{"formula": "ordered Ga0.25Al0.75N", "sg": "Pm", "case": "substitutional Mg impurity at the Al site (Mg_Al), at (0.5, 0, 0.33) on Wyckoff site 1a, growth optimized to form this defect", "xc": "r2SCAN with HSE06 band edges", "remark": "further charges may be stable", "E_form (EF at midgap) [eV]": 0.54}
{"formula": "MgAl2O4", "sg": "Cmcm", "case": "substitutional Li impurity at the Mg site (Li_Mg), at the chemical potential limit most favorable to the defect", "xc": "r2SCAN with HSE06 band edges", "remark": "further charges may be stable", "E_form (EF at midgap) [eV]": -0.40}
{"formula": "chalcopyrite MgSiP2", "case": "substitutional C impurity at the P site (C_P), at the chemical potential limit most favorable to the defect", "xc": "r2SCAN with HSE06 band edges", "remark": "further charges may be stable", "E_form (EF at midgap) [eV]": 2.22}
{"formula": "Ag2Ti4O9", "sg": "C2/m", "case": "interstitial H atom (H_i), in equilibrium with the competing phases the host would decompose into", "xc": "r2SCAN with HSE06 band edges", "E_form (EF at midgap) [eV]": 0.86}
{"formula": "Zn2As2O7", "sg": "C2/c", "case": "interstitial H atom (H_i), at the chemical potential limit most favorable to the defect", "xc": "r2SCAN with HSE06 band edges", "E_form (EF at midgap) [eV]": 0.23}
{"formula": "fergusonite LaNbO4", "sg": "C2/c", "case": "substitutional Ce impurity at the La site (Ce_La), at the chemical potential limit most favorable to the defect", "xc": "r2SCAN with HSE06 band edges", "E_form (EF at midgap) [eV]": -0.07}
{"formula": "monoclinic Cu2GeS3", "case": "antisite Ge on the Cu sublattice (Ge_Cu), at (0.0, 0.25, 0.5) on Wyckoff site 4a, growth optimized to form this defect", "xc": "r2SCAN with HSE06 band edges", "remark": "further charges may be stable", "E_form (EF at midgap) [eV]": 1.76}
{"formula": "ordered ZnTe0.8S0.2", "sg": "Imm2", "case": "Te vacancy defect (Vac_Te), 4d position, fractional coordinates 0, 0.3, 0.29, optimal growth conditions for forming this defect", "xc": "r2SCAN+rVV10 with HSE06 band edges", "E_form (EF at midgap) [eV]": 1.97}
{"formula": "CaHfTi2O7", "sg": "P-1", "case": "Hf on Ca's site, site 2i at 0.25 0.5 0.5, in the growth that favours it most", "xc": "r2SCAN with HSE06 band edges", "remark": "further charges may be stable", "E_form (EF at midgap) [eV]": -2.49}
{"formula": "CaAl2O4-II", "case": "antisite Ca on the Al sublattice (Ca_Al), Wyckoff site 4e at 0.3, 0.1, 0.89, growth conditions giving the lowest defect formation energy", "xc": "r2SCAN with HSE06 band edges", "E_form (EF at midgap) [eV]": 2.07}
{"formula": "RbZn(HSeO3)2Cl", "sg": "P2/c", "case": "interstitial O, in the growth that favours it most", "xc": "r2SCAN with HSE06 band edges", "E_form (EF at midgap) [eV]": 1.41}
{"formula": "Mg2GeO4", "sg": "Fd-3m", "case": "O self-interstitial (O_i), at the chemical potential limit most favorable to the defect", "xc": "r2SCAN with HSE06 band edges", "remark": "further charges may be stable", "E_form (EF at midgap) [eV]": 3.99}
{"formula": "Sc2S3", "sg": "C2/m", "case": "substitutional Zr impurity at the Sc site (Zr_Sc), 4g site at (0, 0.33, 0), under growth conditions most favorable to the defect", "xc": "r2SCAN with HSE06 band edges", "E_form (EF at midgap) [eV]": -0.65}
{"formula": "BaCl2·H2O", "sg": "Pnma", "case": "O self-interstitial (O_i), at the chemical potential limit most favorable to the defect", "xc": "r2SCAN with HSE06 band edges", "E_form (EF at midgap) [eV]": 1.08}
{"formula": "GaGeTe", "sg": "R-3m", "case": "substitutional I impurity at the Te site (I_Te), at the chemical potential limit most favorable to the defect", "xc": "r2SCAN+rVV10 with HSE06 band edges", "E_form (EF at midgap) [eV]": 1.29}
{"formula": "KSi2P3", "sg": "C2/c", "case": "substitutional As impurity at the Si site (As_Si), 8f site at (0.22, 0.44, 0.63), most favorable growth conditions for the defect", "xc": "r2SCAN with HSE06 band edges", "E_form (EF at midgap) [eV]": 0.86}
{"formula": "Rb6InP3S14", "sg": "C2/c", "case": "substitutional F impurity at the S site (F_S), 8f site at (0.07, 0.05, 0.35), most favorable growth conditions for the defect", "xc": "r2SCAN+rVV10 with HSE06 band edges", "E_form (EF at midgap) [eV]": 0.95}
{"formula": "CaP", "sg": "P-62m", "case": "substitutional S impurity at the P site (S_P), Wyck. 4h, x/a = 1/3, y/b = 2/3, z/c = 0.2, growth limit with the lowest defect E_f", "xc": "r2SCAN with HSE06 band edges", "remark": "further charges may be stable", "E_form (EF at midgap) [eV]": 0.94}
{"formula": "Mg3Se2S", "sg": "Cc", "case": "N on S's site, in the growth that favours it most", "xc": "r2SCAN+rVV10 with HSE06 band edges", "remark": "further charges may be stable", "E_form (EF at midgap) [eV]": 1.32}
{"formula": "BaGa2Si2O8", "sg": "C2/c", "case": "Si on Ga's site, site 8f at 0.08 0.12 0.53, in the growth that favours it most", "xc": "r2SCAN with HSE06 band edges", "remark": "further charges may be stable", "E_form (EF at midgap) [eV]": -1.21}
{"formula": "AgZn2GaSe4", "sg": "I-42m", "case": "interstitial H, in the growth that favours it most", "xc": "r2SCAN with HSE06 band edges", "E_form (EF at midgap) [eV]": 1.58}
{"formula": "Mg6Se5S", "sg": "C2/m", "case": "substitutional vanadium impurity at the Mg site, 4i site, fractional coordinates 0.26, 0, 0.75, growth regime where this defect forms most readily", "xc": "r2SCAN with HSE06 band edges", "E_form (EF at midgap) [eV]": 0.36}
{"formula": "B6As", "sg": "R-3m", "case": "As vacancy, in the growth that favours it most", "xc": "r2SCAN with HSE06 band edges", "E_form (EF at midgap) [eV]": 4.50}
{"formula": "defect chalcopyrite ZnGa2S4", "case": "substitutional Al impurity at the Zn site (Al_Zn), at the chemical potential limit most favorable to the defect", "xc": "r2SCAN with HSE06 band edges", "E_form (EF at midgap) [eV]": -0.12}
{"formula": "Y3BiO3", "sg": "C2/m", "case": "Zr on Y's site, site 4i at 0.13 0 0.9, in the growth that favours it most", "xc": "r2SCAN with HSE06 band edges", "remark": "further charges may be stable", "E_form (EF at midgap) [eV]": 0.73}
{"formula": "CuAsO4", "sg": "C2/m", "case": "substitutional Cl impurity at the O site (Cl_O), chemical potentials from equilibrium with the compound's decomposition products, position 4i, (x, y, z) = (0.15, 0, 0.59)", "xc": "r2SCAN+rVV10 with HSE06 band edges", "remark": "further charges may be stable", "E_form (EF at midgap) [eV]": 2.07}
{"formula": "PdSeO3", "sg": "C2/m", "case": "substitutional Fe impurity at the Pd site (Fe_Pd), in equilibrium with the competing phases the host would decompose into", "xc": "r2SCAN+rVV10 with HSE06 band edges", "E_form (EF at midgap) [eV]": 1.27}
{"formula": "In2TeO6", "sg": "P321", "case": "substitutional Sn impurity at the In site (Sn_In), 3f position, fractional coordinates 0.71, 0, 0.5, optimal growth conditions for forming this defect", "xc": "r2SCAN with HSE06 band edges", "E_form (EF at midgap) [eV]": -1.03}
{"formula": "Sr2MgSb2", "sg": "Cmc21", "case": "Li on Mg's site, in the growth that favours it most", "xc": "r2SCAN+rVV10 with HSE06 band edges", "E_form (EF at midgap) [eV]": 0.23}
{"formula": "Th3P4-type Hf3N4", "case": "Hf self-interstitial (Hf_i), in equilibrium with the competing phases the host would decompose into", "xc": "r2SCAN with HSE06 band edges", "remark": "further charges may be stable", "E_form (EF at midgap) [eV]": 14.32}
{"formula": "chalcopyrite CuGaSe2", "case": "Se vacancy defect (Vac_Se), at the chemical potential limit most favorable to the defect", "xc": "r2SCAN with HSE06 band edges", "E_form (EF at midgap) [eV]": 1.93}
{"formula": "HgRh2Se4", "sg": "Fd-3m", "case": "interstitial Se, in the growth that favours it most", "xc": "r2SCAN with HSE06 band edges", "remark": "further charges may be stable", "E_form (EF at midgap) [eV]": 2.04}